DFT results

formula & space group & system & method & remark & result \\
\hline
Cu$_{6}$SnWS$_{8}$ & F$\bar{4}$3m, #216 & Mg replacing Cu & r2SCAN with HSE06 band edges & further charges may be stable & unpaired electron count at charge +1 0.00; unpaired electron count at charge 0 1 \\
Li$_{2}$PbPaCl$_{8}$ & P$\bar{1}$, #2 & - & r2SCAN+rVV10 & - & CBM effective mass 44.00 m₀ \\
Sr$_{2}$TiS$_{8}$O$_{28}$ & P2$_{1}$/c, #14 & - & r²SCAN & - & density of states effective mass for electrons 25 m₀; effective density of states at the conduction band edge at 300 K 3.1e+21 per cm³; energy of the next conduction band above the lowest one 0.00 eV; valence-band hole effective mass 13 m₀; density of states effective mass of holes 13 m₀; hole effective density of states (Nv) at 300 K 1.2e+21 per cm³ \\
Ir$_{5}$Pt(010) & Cmmm, #65 & film thickness 11.6 Å & HSEsol & doubtful: it includes the strain energy of another functional's geometry & γ$_{surf}$ 3.92 J/m2 \\